[r²SCAN+rVV10] La2Se2S [Pnma]: shear modulus = 30 GPa, Young's modulus = 77 GPa
[r2SCAN meta-GGA] TlYW2O8 [C2/c]: volume = 13.3 Å³/atom
[r2SCAN meta-GGA] YPd3Zn2 [P6/mmm]: interband ε2 (3 eV) = 6.9, interband ε2 (5 eV) = 5.3
[r²SCAN+rVV10] C8H4Cu3N7 [C2/c]: mean Bader charge (Cu) = 0.73 e, mean Bader charge (C) = 0.43 e, mean Bader charge (N) = -0.87 e, mean Bader charge (H) = 0.11 e
[r²SCAN+DMFT at 600 K with U = 4.4 eV] MgMo2O4 [Fd-3m], u: 4.4, double counting: following, bands: r2scan, kelvin: 600: magnetic ions' share of the states at the poorer edge of the gap by DMFT, taken as 0 if there is no gap or a wide band sets it = 84 %
[DFT (PBEsol)] Ge2Si5C [P3m1], C_Si^× (site 4 of 5), 32-atom cell: density of states within about 0.4 eV of the Fermi level = 0.116 states/eV per atom
[r2SCAN meta-GGA] InGa3Te2S2 [P3m1], +3.38% shear strain between [1-100] and [11-20] (remark: doubtful: the gap is so narrow that the bands may be crossed or inverted): calculated smallest direct gap = 0.124 eV
[MACE-MPA-0 (machine-learned potential)] YLuNb2O8 [C2]: energy of formation = -3.28 eV/atom
[r²SCAN+U shifted to the HSE06 gap] La4Co3O9 [Pnma]: refractive index at long wavelengths = 2.12, electronic permittivity = 4.50, refractive index at 589 nm = 2.18, birefringence at long wavelengths = 0.041, birefringence at 589 nm = 0.044, Abbe number = 26
[r²SCAN+rVV10 and r²SCAN] Rb2Ba3Cu2Sb2S10 [C2/m]: electron Frohlich coupling = 2.53, electron polaron binding = 55 meV, electron polaron mass = 1.6 m_e, hole Frohlich coupling = 4.30, hole polaron binding = 95 meV, mean longitudinal polar phonon = 21 meV
[r2SCAN meta-GGA] La8CoIr2 [C2/m]: reflectance (450 nm) = 49 %, reflectance (550 nm) = 58 %, reflectance (633 nm) = 62 %, reflectance (650 nm) = 62 %
[HSE06 hybrid DFT] Bi3Se3S [P2_1/m]: calculated band gap = 0.00 eV
[r2SCAN meta-GGA] Sc3IrAg [Cmcm]: states at the Fermi level per eV per atom of its element (Sc 3d) = 0.59, states at the Fermi level per eV per atom of its element (Ir 5d) = 0.24, states at the Fermi level per eV per atom of its element (Ag 4d) = 0.081
[DFT-LDA] Cd4HgSSe4 [R3m], +1.6% biaxial strain in the (0001) plane: energy relative to the unstrained cell = 3.930 meV/atom, mean in-plane stress, positive in tension = 1.491 GPa
[r²SCAN+rVV10] Se0.33As0.23Ga0.23Ge0.21 glass (remark: a learned potential made the glass): density = 4.940 g/cm³, Young's modulus = 44.357 GPa, mean coordination = 3.327, mean bond length = 2.468 Å, formation energy = -0.234 eV/atom
[Meep, on r²SCAN] BaMgPb [P4/nmm]: wire-grid extinction ratio at 365 nm = 30.2 dB, wire-grid transmittance at 365 nm = 68 %
[r2SCAN meta-GGA] Pt2GaSn [P-6m2]: volume = 18.7 Å³/atom
[r2SCAN meta-GGA] V4AlC2 [Cmcm]: elastic constant (C44) = 90.9 GPa, elastic constant (C55) = 161 GPa, elastic constant (C66) = 191 GPa
[r²SCAN+rVV10] 1L-α-In2Se3 (octahedral In down) supported on Pt(111) (remark: the sheet didn't stay whole): unrelaxed work of separation = 1.66 J/m², spacing = 2.40 Å, work function of the contact = 5.85 eV, change of vacuum level on adding the sheet = -1.72 eV
[r²SCAN+rVV10] silicon boron oxynitride glass (Si0.94B0.06O0.343N1.085) (remark: a learned potential made the glass): density = 2.884 g/cm³, Young's modulus = 212.906 GPa, mean coordination of the cations = 3.952, mean bond length = 1.707 Å, formation energy = -1.435 eV/atom
[r2SCAN meta-GGA] CoCu [R-3m]: states at the Fermi level per eV per atom of its element (Co 3d) = 0.56, states at the Fermi level per eV per atom of its element (Cu 3d) = 0.11
[r²SCAN and PBEsol+U] NiFeSe4 [P21/c]: static permittivity = 17.8
[r2SCAN meta-GGA] Cu2SiSe3 [Cc], +0.75% biaxial strain in the (010) plane: calculated band gap = 0.65 eV
[r2SCAN meta-GGA] Pd2Tl [Pnma]: mean Bader charge (Pd) = -0.19 e, mean Bader charge (Tl) = 0.38 e
[r2SCAN meta-GGA] Sc3SbTe3 [I4_132]: bulk modulus = 46 GPa
[r²SCAN+rVV10] Ag3HBr4 [P21]: volume = 24.2 Å³/atom
[DFT (PBEsol)] Ta3MnRh4 [I4/mmm]: lowest optical phonon at the zone centre (negative if imaginary) = 77.47 cm⁻¹
[r²SCAN+rVV10 shifted to the HSE06 gap] Mg2Ga2S5 [P-3m1]: refractive index at long wavelengths = 2.30, electronic permittivity = 5.30, refractive index at 589 nm = 2.40, birefringence at long wavelengths = 0.086, birefringence at 589 nm = 0.105, onset of direct absorption at 1 per μm = 3.10 eV
[r2SCAN meta-GGA] Lu5Mg24 [I-43m]: electrons per atom (filled shells, Lu 5d) = 2.8, band centre from the Fermi level (filled shells, Lu 5d) = -1.38 eV, electrons per atom (filled shells, Lu 4f) = 14, band centre from the Fermi level (filled shells, Lu 4f) = -5.50 eV
[DFT (PBEsol)] FeCoAl [P6_3/mmc]: energy of formation = -0.23 eV/atom
[r2SCAN meta-GGA] Y2Si4CN6 [P2_1/c], (011) slab, top layer Y (out of YN), then N (out of YN) and SiC, from the bulk band edges: surface electron affinity = 0.81 eV
[r2SCAN meta-GGA] ullmannite-type BiIrSe: gap slope with pressure = 17.6 meV/GPa, calculated gap slope with log volume = -2.26 eV, calculated least direct gap slope with log volume = -1.27 eV, hydrostatic bulk modulus = 128 GPa